| Crystal | Space group | Method | Result |
|---|---|---|---|
| cubic KTaO3 | - | PET-MAD-S 1.6 (machine-learned potential) | unit cell volume 63.72 Å³; number of atoms in the cell 5 |
| tetragonal intermetallic ScZrNb4Cu3 | P4/nmm | r2SCAN | unit cell volume 302.2 Å³; number of formula units Z 2; volume per atom 16.79 Å³ |